First-principles data

With HSE, we obtain for chlorine replacing tellurium in stannite SnHgCu$_{2}$Te$_{4}$ (1 in 16) a theoretical energy gap between occupied and unoccupied states of 0.000 eV.

Calculations on Mg at the Li position (next to 4 Li and 4 Si) in lithium zinc silicide Li<sub>2</sub>ZnSi (F-43m, no. 216) (1 in 16) with HSE yield a theoretical energy gap between occupied and unoccupied states of 0.000 eV.

Calculations on a neutral Si-site vacancy (site 1 of 3) in Ge<sub>4</sub>Si<sub>3</sub> (I-4m2, no. 119) (70-atom cell) with DFT-LDA yield a theoretical energy gap between occupied and unoccupied states of 0.000 eV.

With GGA-PBEsol, we obtain for Ru at the Ge position in Mg<sub>2</sub>GeO<sub>4</sub> (I4<sub>1</sub>/amd, no. 141) (1 in 4) a theoretical energy gap between occupied and unoccupied states of 0.495 eV.